Computed values

With PBEsol, we obtain for Sn$_3$Ge$_4$S$_3$Se$_4$ [R3m, no. 160] a unit-cell volume (hexagonal axes) of 944.3 Å³ and a number of atoms in the cell of 42.